When TaTiN$_{2}$ (P31m) is calculated with SevenNet-0 (machine-learned potential), the unit-cell volume (Z = 3) is 132.9 Å³.
When rutile GeO$_{2}$ (P4$_{2}$/mnm) is calculated with LAK, the volume of the unit cell (Z = 2) is 57.00 Å³ and the volume per atom is 9.500 Å³.
When NdOsH$_{5}$ (Cmcm) is calculated with DFT-r2SCAN, the volume of the unit cell is 264.0 Å³, the number of formula units Z is 4 and the volume per atom is 9.430 Å³.
When LuOI (P4/nmm) is calculated with r2SCAN+rVV10, the cell volume (Z = 2) is 135.2 Å³ and the volume per atom is 22.54 Å³.
We ran DFT-r2SCAN on Mg$_{16}$Al$_{13}$ (I$\bar{4}$3m) and found that its unit cell volume (Z = 2) is 1139 Å³ and its volume per atom is 19.64 Å³.
We ran MACE-MPA-0 (machine-learned potential) on vaesite (NiS$_{2}$) and found that its unit-cell volume is 176.9 Å³ and its number of atoms in the cell is 12.
We ran PET-OMat-S (machine-learned potential) on SrAg2Al (Cmcm) and found that its conventional cell volume is 386.5 Å³, its number of atoms in the cell is 16 and its volume per atom is 24.15 Å³.
When RbNaOsO$_{4}$ (I$\bar{4}$) is calculated with DFT-r2SCAN, the unit cell volume is 294.2 Å³ and the number of formula units Z is 2.
We ran DFT-r2SCAN on Sn$_{8}$Ge$_{4}$Pb$_{3}$Si (Pm) and found that its cell volume V is 511.1 Å³ and its number of formula units Z is 1.
We ran DFT (LDA) on In$_{4}$Ga$_{2}$P$_{3}$As$_{3}$ (Cm) and found that its cell volume (Z = 2) is 585.7 Å³.
When HgAlInS$_{2}$Se$_{2}$ (C2) is calculated with DFT-PBE, the volume of the conventional unit cell (14 atoms) is 374.1 Å³.
We ran DFT-r2SCAN on SnP2O6 (C2221) and found that its cell volume V (72 atoms) is 1179 Å³.
When V$_{6}$Cr$_{3}$Mn (P2$_{1}$/m) is calculated with DFT-r2SCAN, the volume of the conventional unit cell (20 atoms) is 254.0 Å³.
When SrPt2Zn2 (I4/mmm) is calculated with DFT-r2SCAN, the volume of the unit cell is 197.3 Å³ and the number of atoms in the cell is 10.
We ran DFT-r2SCAN on ordered Hg$_{0.25}$Zn$_{0.75}$Te (I$\bar{4}$2m) and found that its unit cell volume (16 atoms) is 481.8 Å³.
When TiNbB$_{4}$ (P6/mmm) is calculated with DFT-PBEsol, the volume of the unit cell is 52.32 Å³, the number of atoms in the cell is 6 and the volume per atom is 8.720 Å³.
When β-Tb is calculated with DFT-r2SCAN, the unit cell volume is 65.28 Å³, the number of atoms in the cell is 2 and the volume per atom is 32.64 Å³.
We ran DFT-PBEsol on NaCa$_{3}$Ta$_{4}$N$_{8}$ (R$\bar{3}$m) and found that its unit cell volume (hexagonal axes, Z = 3) is 564.6 Å³.
We ran DFT-PBEsol on TiMoN2 (P-6m2) and found that its volume of the unit cell (Z = 1) is 38.60 Å³.
We ran DFT-r2SCAN on Zr$_{6}$CN$_{3}$ (R3) and found that its cell volume (hexagonal axes, Z = 3) is 441.3 Å³.
We ran DFT-PBEsol on IrCo$_{4}$Ag$_{3}$ (P3m1) and found that its unit cell volume (Z = 1) is 106.6 Å³.
When Hf8Ti3Ta5Al12 (Cmm2) is calculated with DFT-r2SCAN, the volume of the conventional unit cell is 988.4 Å³, the number of atoms in the cell is 56 and the volume per atom is 17.65 Å³.
We ran DFT-r2SCAN on Ag$_{3}$Zn$_{2}$SbO$_{6}$ (R$\bar{3}$c) and found that its conventional cell volume (hexagonal axes) is 939.6 Å³ and its number of formula units Z is 6.
When Mn$_{3}$BN$_{3}$ (P4/mmm) is calculated with DFT-PBEsol, the unit cell volume (Z = 1) is 58.32 Å³.
When Sc$_{6}$MgIr$_{5}$ (Immm) is calculated with DFT-r2SCAN, the volume of the conventional unit cell is 411.1 Å³ and the number of formula units Z is 2.
When Ni$_{3}$PO$_{7}$ (R3m) is calculated with SevenNet-0 (machine-learned potential) (remark: not the ground state), the cell volume (hexagonal axes) is 373.2 Å³ and the number of atoms in the cell is 33.
We ran HSE06+D3 on C$_{2}$NF$_{3}$ (R3m) and found that its unit cell volume (hexagonal axes, 18 atoms) is 304.7 Å³ and its volume per atom is 16.93 Å³.
When simple cubic Ge is calculated with SCAN, the cell volume (1 atom) is 19.20 Å³.
When Al4SiS4 (Cc) is calculated with DFT-r2SCAN, the unit-cell volume is 756.3 Å³, the number of atoms in the cell is 36 and the volume per atom is 21.01 Å³.
We ran r2SCAN+rVV10 on Rb3TlSb2 (Ibam) and found that its unit-cell volume (Z = 4) is 1039 Å³.
We ran r2SCAN+U+rVV10 on CrSb$_{2}$O$_{7}$ (C2/c) and found that its conventional cell volume is 432.4 Å³, its number of atoms in the cell is 40 and its volume per atom is 10.81 Å³.
When BaMoSe4 (I41/a) is calculated with DFT-r2SCAN, the cell volume is 779.5 Å³ and the number of atoms in the cell is 24.